| Crystal | Space group | Method | Result |
|---|---|---|---|
| InAlGaSe3 | Cm | rev-vdW-DF2 | formation energy from the elements -0.6 eV atom⁻¹ |
| TaYSr2O6 | C2/m | DFT-r2SCAN | E above hull 7 meV atom⁻¹; cohesive energy (E_coh) 6.73 eV atom⁻¹; density ρ 6.36 g cm⁻³; E_form (SOC) -3.461 eV atom⁻¹ |